Computed values

BaIn4GeSi2 (space group P4/mmm, no. 123) | PBEsol | density: 5.963 g/cm³ | mean distance to the nearest neighbour: 2.834 Å | lattice constant a: 4.554 Å | lattice constant c: 9.738 Å | mean distance from the In site to its 4 nearest neighbours: 2.931 Å
Fe7Co (space group Pmmm, no. 47) | PBEsol | density: 8.561 g/cm³ | mean distance to the nearest neighbour: 2.417 Å | lattice constant a: 2.790 Å | lattice constant b: 3.948 Å | lattice constant c: 7.922 Å | mean distance from the Co site to its 14 nearest neighbours: 2.579 Å
Hg2Zn3O5 (space group P21) | r2SCAN+rVV10 | density: 8.56 g/cm³ | energy above competing phases: 21 meV/atom | cohesive energy: 3.24 eV/atom
SnV2WO8 (space group Cmmm, no. 65) | r2SCAN+U | density: 6.66 g/cm³